{"compound": "TiVPtSe6", "space_group": "Cm", "method": "rVV10", "remark": "another spin order may be lower", "magnetic moment [μB/formula unit]": 1.03}
{"compound": "Nb6NiRh", "space_group": "Pm-3", "method": "DFT-r2SCAN", "net moment [μB/formula unit]": 0.00}
{"compound": "WNiB", "space_group": "Cmcm", "method": "DFT-r2SCAN", "M_tot [μB per formula unit]": 0.00}
{"compound": "Na2La2PaSe6", "space_group": "C2/m", "method": "r²SCAN+rVV10", "magnetic moment [μB/formula unit]": 1.00}
{"compound": "Zr5N2", "space_group": "C2/c", "method": "DFT-PBEsol", "magnetic moment [μB/formula unit]": 0.00}
{"compound": "Ca3IrN3", "space_group": "Cmcm", "method": "DFT-PBE", "net magnetic moment per f.u. [Bohr magnetons]": 0.00}
{"compound": "Rb2Ti2As2H", "space_group": "I4/mmm", "method": "r²SCAN+rVV10", "magnetic moment per formula unit [μB]": 0.00}
{"compound": "HgOS", "space_group": "R3", "method": "r²SCAN+rVV10", "total spin moment [μB/formula unit]": 0.00}
{"compound": "NbMoTe4", "space_group": "C2/m", "method": "r²SCAN+rVV10", "total spin moment [μB/formula unit]": 0.00}
{"compound": "Be2SeS", "space_group": "P-4m2", "method": "DFT-r2SCAN", "magnetic moment per formula unit [μB]": 0.00}
{"compound": "Pd20Sb7", "space_group": "R-3", "method": "DFT-r2SCAN", "total magnetic moment [μB per formula unit]": 0.00}
{"compound": "Hg3SnF6", "space_group": "C2/m", "method": "r²SCAN+rVV10", "net moment per formula unit [μB]": 0.00}
{"compound": "NaBa4Lu3H6O6", "space_group": "Cmmm", "method": "DFT-r2SCAN", "total spin moment [μB/formula unit]": 0.00}
{"compound": "MgInAlO4", "space_group": "C2/m", "method": "r²SCAN+rVV10", "magnetic moment per formula unit [μB]": 0.00}
{"compound": "Am5Ta2O12", "space_group": "C2/m", "method": "DFT-r2SCAN", "total spin moment [μB per formula unit]": 31.00}
{"compound": "Sr4Zn3Ga", "space_group": "Pmm2", "method": "DFT-r2SCAN", "net moment [μB/formula unit]": 0.73}